Simulation summary

| formula | space group | theory | remark | total magnetization per formula unit [μ_B] |
|---|---|---|---|---|
| Ni5Bi4S4 | Fmm2 | r2SCAN+rVV10 | - | 0.00 |
| zabuyelite (lithium carbonate) | C2/c | DFT (r2SCAN) | - | 0.00 |
| NbCo2Fe3O8 | C2 | DFT (r2SCAN) | - | 0.00 |
| Ru4Ca3BaO12 | Pm | DFT (PBEsol) | doubtful; another spin order may be lower | 6.37 |
| FeWSi | Cmcm | DFT (r2SCAN) | - | 0.00 |
| CdAg2GeS4 | I-4 | r2SCAN+rVV10 | - | 0.00 |
| SiO2 (silica) | Pa-3 | r2SCAN0 | - | 0.00 |
| Sc3O4 | Fd-3m | DFT (PBEsol) | - | 0.00 |